First-principles data

Compound  Symmetry  Functional  Remark  Result
ordered In$_{0.25}$Ga$_{0.75}$N  Cm  GFN1-xTB (tight binding)  -  unit cell volume (32 atoms) 445.1 Å³
Br4 Hg1 In2 Pb1  C2/m  PBEsol+D3(BJ)  doubtful: it relaxed to a cell whose proportions differ from the given one's by over 8%  unit cell volume (16 atoms) 466.7 Å³
MnPd2In  Fm-3m  GGA-PBEsol  -  unit cell volume (16 atoms) 250.9 Å³
cubic perovskite calcium titanate  -  GGA-PBEsol  -  unit cell volume (5 atoms) 56.67 Å³; volume per atom 11.33 Å³